DFT results

Ni₃Mo₂O₈(SeO₃) (No. 2), (010)-oriented surface, terminated by Ni₃O₈ over 2 Mo, from the bulk band edges by HSE06 hybrid DFT → VBM depth below vacuum 7.1 eV
In3Al3N2As4 (P3m1) by N12 → theoretical bandgap 0.0 eV
Ba₂LaS₃ (No. 12) by r2SCAN+rVV10 → volume-specific absorption cross-section σ_abs/V of a small sphere in H₂O (400–700 nm) 3.4 μm²/μm³, volume-specific absorption cross-section σ_abs/V of a small sphere in H₂O (700–1350 nm) 30 μm²/μm³
TiO(SO₄)·H₂O (No. 19) by r2SCAN meta-GGA → theoretical E_g^dir 3.07 eV
Ni6AlSi (P4/mmm) by r2SCAN with spin–orbit coupling → spin part of the magnetisation 0.17 T
(112) TiAs₂ surface (No. 140) by r2SCAN meta-GGA → WF 4.9 eV
YScBiTe (No. 160) by r2SCAN+rVV10 → interband part of Im ε(ω) at a photon energy of 0.5 eV 4.6, interband part of Im ε(ω) at a photon energy of 0.75 eV 19, interband part of Im ε(ω) at a photon energy of 1 eV 17, interband part of Im ε(ω) at a photon energy of 1.25 eV 11, interband part of Im ε(ω) at a photon energy of 1.5 eV 8.2, interband part of Im ε(ω) at a photon energy of 2 eV 12
Ni₂PtO₄ (No. 65) by HSE06 hybrid DFT → average volume per atom 11 Å3/atom
Sr₂Ca₂Bi₂O (No. 139), conduction electrons by r2SCAN with spin–orbit coupling (remark: The undoped crystal's own electrons and holes change the coefficient by 10 μV/K or more up to 10¹⁸ per cm³ at 900 K, and the second set's often at heavier doping and lower temperature too. Those values hang on the gap, and on giving electrons and holes the same relaxation time. r2SCAN usually makes a gap too narrow. HSE06 gives these bands a gap of 0.75 eV) → Seebeck coefficient α for a doping density of 1e+18/cm³ at 300 K -321 μV K⁻¹, Seebeck coefficient α for a doping density of 1e+19/cm³ at 300 K -143 μV K⁻¹, Seebeck coefficient α for a doping density of 1e+20/cm³ at 300 K -43 μV K⁻¹
AgAs₂ (No. 14) by r2SCAN with spin–orbit coupling (remark: The undoped crystal's own electrons and holes change the coefficient by 10 μV/K or more up to 10¹⁸ per cm³ at 600 K and up to 10¹⁹ at 900 K, and the second set's often at heavier doping and lower temperature too. Those values, of which some even have their sign reversed, hang on the gap, and on giving electrons and holes the same relaxation time. r2SCAN usually makes a gap too narrow. HSE06 gives these bands a gap of 0.95 eV) → intrinsic Seebeck coefficient along the least conductive principal axis at 300 K -811 μV K⁻¹, intrinsic Seebeck coefficient along the least conductive principal axis at 600 K -317 μV K⁻¹, intrinsic Seebeck coefficient along the least conductive principal axis at 900 K -170 μV K⁻¹
trigonal TiTe₂(0001)/orthorhombic Cu₃Sn(001) stack by r2SCAN+rVV10 → ideal work of separation (W_sep) 0.57 J m-2, closest atomic contact across the interface 2.73 Å, contact potential difference 0.50 eV
B₂NP (No. 115), +2.4% isotropic strain within the (001) plane by DFT (PBEsol) (remark: doubtful: the gap is so narrow that the bands may be inverted) → m_h* (harmonic average over directions) 0.278 m0
Li(O₂)₄ (No. 166) by HSE06 hybrid DFT → largest unsigned sphere-projected magnetic moment among oxygen sites 0.54 Bohr magnetons
1T-PdTe₂ by r2SCAN+rVV10 → E_exf 39.2 meV Å⁻²
Ca2InGa2 (C2/m) by r2SCAN meta-GGA → volume-specific absorption cross-section σ_abs/V of a small sphere in H₂O (400–700 nm) 14 μm²/μm³, volume-specific absorption cross-section σ_abs/V of a small sphere in H₂O (700–1350 nm) 4.7 μm²/μm³
monoclinic Dy₂O₃ by r2SCAN meta-GGA → 1D RMS atomic displacement (O, 0 K) 5.6 pm, 1D RMS atomic displacement (O, 300 K) 8.3 pm, 1D RMS atomic displacement (Dy, 0 K) 3.0 pm, 1D RMS atomic displacement (Dy, 300 K) 6.8 pm
(021) PtSnSe surface (No. 29), terminated by a half layer of Se over Sn, Pt, Se and Sn, from the bulk band edges by r2SCAN meta-GGA → surface electron affinity χ 4.6 eV
β-AlGaO₃/β-Al₀.₇₅In₀.₂₅GaO₃, strained to β-AlGaO₃ (001) by a dielectric-dependent hybrid with spin–orbit coupling (remark: this method failed a lab check: barrier for holes) → valence band offset (β-AlGaO₃ relative to β-Al₀.₇₅In₀.₂₅GaO₃) -0.141 eV
SrLa2Rh2 (C2/m) by r2SCAN meta-GGA → wavelength of the dip in reflectivity 550 nm, reflectivity at the bottom of the spectral dip 44 %
MgCu2-type CaAl₂ by r2SCAN meta-GGA → 300 K resistivity of 8-nm-wide square nanowires from r2SCAN, corrected for spin-orbit interaction where applicable 27.1 micro-ohm cm, Drude relaxation time at 300 K (r2SCAN, with any spin-orbit correction) 13.4 fs, ρ_ph(77 K) from Ziman's formula (r2SCAN, with any SOC correction) 0.99 micro-ohm cm, plasma energy ħω_p calculated with r2SCAN, including any SOC shift 6.01 eV, relative increase in electron-phonon resistivity with temperature at 300 K in r²SCAN (spin-orbit correction included, if any) 0.389 % per K, ratio of worst-direction to best-direction resistivity in r2SCAN, after any SOC correction 1.00
GaCr₅S₈ (No. 8) by r2SCAN shifted to the HSE06 gap → n(0) 2.99, electronic dielectric constant 8.97, real refractive index (589 nm) 3.49, zero-frequency electronic birefringence Δn(0) 0.156, refractive-index anisotropy at 589 nm 0.270, photon energy hν at the 1 per micron onset of direct absorption 2.28 eV
Sr2CoMoO6 (P21/c) by HSE06 hybrid DFT → theoretical bandgap 2.6 eV
γ-MoC (P-6m2), +3% biaxial strain in the (10-10) plane, other dimensions held by HSE06 hybrid DFT → lowest zone-center optical phonon frequency (negative if imaginary) 420.6 1/cm
GaAlSb2 (I-42d) by r2SCAN with spin–orbit coupling (remark: The undoped crystal's own electrons and holes change the coefficient by 10 μV/K or more up to 10¹⁸ per cm³ at 900 K, and the second set's often at heavier doping and lower temperature too. Those values hang on the gap, and on giving electrons and holes the same relaxation time. r2SCAN usually makes a gap too narrow. HSE06 gives these bands a gap of 1.23 eV) → σ/τ at zero doping and T = 600 K 0.0010 ×10¹⁸ per Ω m s, σ/τ at zero doping and T = 900 K 0.040 ×10¹⁸ per Ω m s
L12 FePd₃, neutral vacant Pd site (Va_Pd), palladium-rich environment by r2SCAN meta-GGA → unrelaxed formation energy E_f 1.68 eV, change in total magnetic moment -0.6 Bohr magnetons
Ac₂InGe₂ (No. 127) by DFT (PBEsol) → average volume per atom 28 Å3/atom
MgPt₄Zn₂Ge (No. 123) by SCAN+rVV10 (remark: doubtful: it includes the strain energy of another functional's geometry) → ΔH_f -0.7 eV per atom
YRuVO6 (P2/c) by r2SCAN meta-GGA → largest site-resolved magnetic moment 1.10 Bohr magnetons, μ_0M 0.00 T, abs((N_↑ − N_↓)/(N_↑ + N_↓)) at E_F 1 %
Cs3LiBr4 (Pnma) by r2SCAN+rVV10 → E above hull 23 meV/atom, cohesive energy 3.19 eV per atom, theoretical density 3.99 g/cc
C18H12Br2F4N2 (P-1) by r2SCAN+rVV10 → Br 4p orbital occupancy per atom 4.9, centre of gravity of the occupied Br 4p states with respect to the top of the valence band -2.44 eV, F 2p orbital occupancy per atom 5.2, centre of gravity of the occupied F 2p states with respect to the top of the valence band -6.26 eV
RbNaZnO₂ (No. 15) by r2SCAN+D3(BJ) → lowest zone-center optical phonon frequency (negative if imaginary) 63.18 1/cm, relative permittivity ε_r (electronic contribution, averaged over directions) 3.181, directionally averaged long-wavelength refractive index 1.784
La₃As₂S (No. 71) by r2SCAN+rVV10 → interband part of Im ε(ω) at a photon energy of 0.5 eV 1.9, interband part of Im ε(ω) at a photon energy of 0.75 eV 0.48, interband part of Im ε(ω) at a photon energy of 1 eV 0.22, interband part of Im ε(ω) at a photon energy of 1.25 eV 0.13, interband part of Im ε(ω) at a photon energy of 1.5 eV 0.20, interband part of Im ε(ω) at a photon energy of 2 eV 4.3